DFT results

[AFQMC on cohesion (with the RPA's size correction)] Be₂PN₃ (Cmc2₁): E_coh (AFQMC) = 5.37 eV per atom, fraction of the cohesive energy due to electron correlation = 37 %